Computed values

Q: What does GFN1-xTB (tight binding) give for 2H-carborundum (P6₃mc) ((10-10) in-plane biaxial strain of +1%)?
A: The energy relative to the unstrained structure is 3.178 meV atom⁻¹ and the half-trace of the in-plane stress tensor (compression negative) is 4.474 GPa.

Task: estimate the SCAN result for zinc-blende InP (F-43m) (-1.5% uniaxial strain along [111], other dimensions held).
Answer: energy relative to the unstrained structure 3.128 meV atom⁻¹ and tension-positive uniaxial stress -2.167 GPa

Q: What does PBE give for tetragonal Ca₂ZnN₂ (I4/mmm) ((001) in-plane biaxial strain of +1.6%)?
A: The energy relative to the unstrained structure is 3.548 meV atom⁻¹, the half-trace of the in-plane stress tensor (compression negative) is 2.354 GPa and the harmonic mean of the directional hole effective masses is 0.760 m0.

Q: What does PET-OMat-S (machine-learned potential) give for Pt (Fm-3m) (+1.2% shear strain between [110] and [001])?
A: The energy relative to the unstrained structure is 0.559 meV atom⁻¹ and the shearing stress is 0.960 GPa.

Task: estimate the r2SCAN result for cubic boron monophosphide ((001) in-plane biaxial strain of +3%).
Answer: energy relative to the unstrained structure 24.86 meV atom⁻¹ and half-trace of the in-plane stress tensor (compression negative) 10.95 GPa

Task: estimate the r2SCAN result for Ge3Si (P-4m2) (+3% biaxial strain in the (001) plane).
Answer: energy relative to the unstrained structure 17.70 meV atom⁻¹ and half-trace of the in-plane stress tensor (compression negative) 4.170 GPa

Q: What does MACE-MPA-0 (machine-learned potential) give for a 2D sheet of Ge₂Bi₃SbTe₈ (under an in-plane biaxial strain of +3%)?
A: The energy relative to the unstrained structure is 10.71 meV atom⁻¹ and the mean in-plane stress (σxx + σyy)/2 (negative in compression) is 2.226 N/m.

Q: What does PBE give for B1 strontium monoxide (-3% equibiaxial strain in (001), other strain components zero)?
A: The energy relative to the unstrained structure is 22.95 meV atom⁻¹ and the half-trace of the in-plane stress tensor (compression negative) is -7.610 GPa.

Q: What does GFN1-xTB (tight binding) give for rocksalt lead monoselenide (-1.5% equibiaxial strain in (111), other strain components zero)?
A: The energy relative to the unstrained structure is 7.673 meV atom⁻¹ and the half-trace of the in-plane stress tensor (compression negative) is -3.256 GPa.

Task: estimate the PET-OMat-S (machine-learned potential) result for B1 lanthanum monosulphide (-2.4% equibiaxial strain in (001), other strain components zero).
Answer: energy relative to the unstrained structure 20.31 meV atom⁻¹ and half-trace of the in-plane stress tensor (compression negative) -5.799 GPa

Q: What does PBEsol+D3 give for Na3As-type trilithium phosphide ((0001) in-plane biaxial strain of +1%)?
A: The energy relative to the unstrained structure is 1.137 meV atom⁻¹ and the half-trace of the in-plane stress tensor (compression negative) is 1.281 GPa.

Task: estimate the r2SCAN+rVV10 result for graphite (C) (P63/mmc) (+4.5% shear strain between [1-100] and [11-20]).
Answer: energy relative to the unstrained structure 23.97 meV atom⁻¹ and shearing stress 20.16 GPa

Q: What does PET-MAD-S 1.6+D3(BJ) (machine-learned potential) give for rock-salt CaO (Fm-3m) (-1.6% uniaxial strain along [111])?
A: The energy relative to the unstrained structure is 2.055 meV atom⁻¹ and the tension-positive uniaxial stress is -2.932 GPa.

Q: What does MEAM (force field) give for hcp elemental lithium (P6₃/mmc) (+1.5% [0001] uniaxial strain)?
A: The energy relative to the unstrained structure is 0.353 meV atom⁻¹ and the tension-positive uniaxial stress is 0.357 GPa.

Task: estimate the PBE result for trigonal AlBN₂ (P3m1) ((10-10) in-plane biaxial strain of +2.4%).
Answer: energy relative to the unstrained structure 15.00 meV atom⁻¹ and half-trace of the in-plane stress tensor (compression negative) 11.85 GPa

Task: estimate the PBEsol result for hexagonal YGa₂ (P6/mmm) ((0001) in-plane biaxial strain of +3.6%) (remark: doubtful).
Answer: energy relative to the unstrained structure 14.75 meV atom⁻¹

Task: estimate the PBEsol result for rhombohedral InGaScAlO₆ (R3) (-0.5% [0001] uniaxial strain).
Answer: energy relative to the unstrained structure 0.163 meV atom⁻¹ and tension-positive uniaxial stress -1.160 GPa

Q: What does LDA give for a 2D sheet of AsGaSe₂Te (under an in-plane biaxial strain of +3%)?
A: The energy relative to the unstrained structure is 14.47 meV atom⁻¹ and the mean in-plane stress (σxx + σyy)/2 (negative in compression) is 2.952 N/m.

Q: What does TPSS give for wurtzite aluminium nitride (P6₃mc) ([11-20] axis strained by +1.5%, remaining dimensions unchanged)?
A: The energy relative to the unstrained structure is 2.670 meV atom⁻¹ and the tension-positive uniaxial stress is 5.542 GPa.

Q: What does GFN1-xTB (tight binding) give for tetragonal Ga₂AlAs₃ (I-4m2) (+1.5% [100] uniaxial strain)?
A: The energy relative to the unstrained structure is 1.163 meV atom⁻¹ and the tension-positive uniaxial stress is 1.044 GPa.

Q: What does PET-MAD-S 1.6 (machine-learned potential) give for δ′-NbN (P63/mmc) (+2.4% biaxial strain in the (0001) plane)?
A: The energy relative to the unstrained structure is 23.60 meV atom⁻¹ and the half-trace of the in-plane stress tensor (compression negative) is 14.21 GPa.

Q: What does PBEsol give for monoclinic Bi₄AsO₄I (C2/m) ([001] axis strained by +1.5%, remaining dimensions unchanged)?
A: The energy relative to the unstrained structure is 1.465 meV atom⁻¹ and the tension-positive uniaxial stress is 1.551 GPa.

Q: What does r2SCAN give for cubic perovskite potassium metatantalate ((001) in-plane biaxial strain of +2%)?
A: The energy relative to the unstrained structure is 14.77 meV atom⁻¹ and the half-trace of the in-plane stress tensor (compression negative) is 9.189 GPa.

Q: What does PBE give for monoclinic SrAg₄PbO₄ (C2) (+3% equibiaxial strain in (010), other strain components zero)?
A: The energy relative to the unstrained structure is 11.51 meV atom⁻¹ and the half-trace of the in-plane stress tensor (compression negative) is 3.043 GPa.

Q: What does PET-MAD-S 1.6 (machine-learned potential) give for fcc palladium ((001) in-plane biaxial strain of +0.75%)?
A: The energy relative to the unstrained structure is 0.378 meV atom⁻¹ and the half-trace of the in-plane stress tensor (compression negative) is 0.553 GPa.

Q: What does PBEsol give for rocksalt strontium monosulfide (Fm-3m) ((111) in-plane biaxial strain of +3%)?
A: The energy relative to the unstrained structure is 13.28 meV atom⁻¹ and the half-trace of the in-plane stress tensor (compression negative) is 2.607 GPa.

Q: What does PBE give for tetragonal HfSiC₂ (P-4m2) (-1% [100] uniaxial strain)?
A: The energy relative to the unstrained structure is 1.247 meV atom⁻¹ and the tension-positive uniaxial stress is -2.566 GPa.

Q: What does r2SCAN+rVV10 give for tetragonal Sc₂InN₃ (I4/mmm) ((001) in-plane biaxial strain of -0.75%)?
A: The energy relative to the unstrained structure is 1.916 meV atom⁻¹ and the half-trace of the in-plane stress tensor (compression negative) is -3.205 GPa.

Q: What does PET-OMat-S (machine-learned potential) give for orthorhombic FePt₂Mn (Pmmm) (-2% [010] uniaxial strain)?
A: The energy relative to the unstrained structure is 3.469 meV atom⁻¹ and the tension-positive uniaxial stress is -3.862 GPa.

Q: What does SevenNet-l3i5 (machine-learned potential) give for ordered Hf₀.₅Zr₀.₅O₂ (Pc) ((100) in-plane biaxial strain of +1.5%)?
A: The energy relative to the unstrained structure is 5.315 meV atom⁻¹ and the half-trace of the in-plane stress tensor (compression negative) is 4.622 GPa.

Q: What does PW91 give for tetragonal ordered Sn₀.₂₅Si₀.₇₅ (P-4m2) (-1.6% [100] uniaxial strain)?
A: The energy relative to the unstrained structure is 2.403 meV atom⁻¹ and the tension-positive uniaxial stress is -2.030 GPa.

Task: estimate the PBEsol result for a sheet of Sn2SO (-2% biaxial strain in its plane).
Answer: energy relative to the unstrained structure 4.804 meV atom⁻¹ and mean in-plane stress (σxx + σyy)/2 (negative in compression) -0.912 N/m